| Crystal | Space group | Case | experimental value | Method | Remark | Result |
|---|---|---|---|---|---|---|
| rhombohedral Zn<sub>4</sub>HgCd<sub>3</sub>Te<sub>8</sub> | R3m, No. 160 | point defect Ga<sub>Zn</sub> (site 2 of 4), 1 in 12 | - | r2SCAN+D3(BJ)-ATM | doubtful: the moment doesn't fit the electron count, so bands are partly filled on this k-mesh | total magnetic moment per cell 0.875 μ_B; largest on-site spin moment 0.187 μ_B |
| wurtzite MgTe | - | +4.5% shear strain between [11-20] and [1-100] | unstrained MgTe (β, wurtzite, P63mc): static permittivity = 6.1 | AM05 | - | static dielectric constant ε<sub>0</sub> 7.9 |
| Mg<sub>0.754</sub>Ca<sub>0.246</sub>O | Fm-3m, No. 225 | configurationally random alloy | - | HSE06 | - | computed SOC-corrected band gap 5.99 eV; computed band gap bowing parameter 2.62 eV |
| C24H18Cl4N2O8 | P-1 | - | - | r2SCAN+rVV10 | - | dE_g/dP 50.4 meV/GPa; computed band gap volume deformation potential -0.80 eV; computed rate of change of the minimum vertical gap with the natural logarithm of volume -0.99 eV; bulk modulus −V(∂P/∂V) 15.9 GPa |
| orthorhombic SiNF | Pmn2<sub>1</sub>, No. 31 | - | - | r2SCAN+rVV10 | - | E<sub>hull</sub> 13 meV/atom; cohesive energy per atom 5.71 eV/atom; mass density 3.01 g/cc |
| orthorhombic Al<sub>3</sub>RhRu<sub>2</sub> | Cmmm, No. 65 | - | - | r²SCAN | - | shortest Ru–Al bond length 2.56 Å; shortest Rh–Al bond length 2.58 Å |
| RbSrRu2O8 | C2/m | - | - | r²SCAN | - | plasma frequency 0.51 eV; rms Fermi velocity ⟨v_F²⟩^(1/2) 0.65 ×10⁵ m/s; ρλ 135 ×10⁻¹⁶ Ω m²; smallest intraband plasma frequency 0.41 eV; largest principal value of ω<sub>p</sub> 0.59 eV; ρλ product along the best axis 119 ×10⁻¹⁶ Ω m² |
| NdNi9Si2 | I41/amd | - | - | r²SCAN | - | Fermi-level DOS projected onto Nd 5d orbitals (per eV per Nd atom) 0.28; Fermi-level DOS projected onto Ni 3d orbitals (per eV per Ni atom) 0.62; Fermi-level DOS projected onto Si 3p orbitals (per eV per Si atom) 0.17 |
| monoclinic Ba<sub>3</sub>Si<sub>2</sub>As<sub>4</sub> | C2/c, No. 15 | point defect Te<sub>As</sub>, site 8f at 0.24 0.43 0.25, in the growth that favours it most | - | r2SCAN+rVV10 with HSE06 band edges | - | defect formation energy ΔH<sub>D</sub>,q (q = +1, E<sub>F</sub> = E<sub>V</sub>) 0.20 eV; defect formation energy ΔH<sub>D</sub>,q (q = 0, E<sub>F</sub> = E<sub>V</sub>) 1.50 eV |
| orthorhombic PtSiSb | Pbca, No. 61 | point defect C<sub>Sb</sub>, in the growth that favours it most | - | r2SCAN with HSE06 band edges | - | defect formation energy ΔH<sub>D</sub>,q (q = 0, E<sub>F</sub> = E<sub>V</sub>) 5.62 eV; defect formation energy ΔH<sub>D</sub>,q (q = -1, E<sub>F</sub> = E<sub>V</sub>) 5.62 eV |
| tetragonal IrCoMg<sub>2</sub>La<sub>6</sub> | I4/m, No. 87 | - | - | r²SCAN | - | computed SOC-corrected band gap 0.00 eV |
| monoclinic Mg<sub>2</sub>Sr<sub>2</sub>As<sub>3</sub> | C2/m, No. 12 | - | - | r2SCAN+rVV10 | - | bulk-to-shear modulus ratio 1.41; longitudinal elastic wave velocity (v<sub>l</sub>) 4.87 km s⁻¹; sound velocity v<sub>T</sub> (shear mode) 2.94 km s⁻¹; average sound velocity 3.25 km s⁻¹; θ<sub>D</sub> 328 K; theoretical minimum κ<sub>L</sub> 0.69 W/mK |
| La/β-Ga<sub>2</sub>O<sub>3</sub>(001) Schottky junction | - | - | - | r²SCAN | - | energy per unit interface area -5.18 J/m2 |
| monoclinic InSbS<sub>3</sub> | C2/m, No. 12 | - | - | r2SCAN+rVV10 | - | E<sub>hull</sub> 99 meV/atom; cohesive energy per atom 3.39 eV/atom; mass density 4.53 g/cc; DFT+SOC formation energy -0.452 eV/atom |
| YCu5S4 | P21/c | - | - | r2SCAN+rVV10 | - | average volume per atom 16.6 Å³/atom |
| trigonal Ta<sub>4</sub>Ba<sub>5</sub>O<sub>15</sub> | P-3m1, No. 164 | point defect N<sub>O</sub>, site 3e at 0.5 0 0, in the growth that favours it most | - | r2SCAN with HSE06 band edges | - | defect formation energy ΔH<sub>D</sub>,q (q = +1, E<sub>F</sub> = E<sub>V</sub>) 0.84 eV; defect formation energy ΔH<sub>D</sub>,q (q = 0, E<sub>F</sub> = E<sub>V</sub>) 2.09 eV; defect formation energy ΔH<sub>D</sub>,q (q = -1, E<sub>F</sub> = E<sub>V</sub>) 3.68 eV |